Calculated properties

When Ca3PbSe4 in I4/mmm is calculated with hybrid DFT (HSE06), the computed bandgap is 1.69 eV.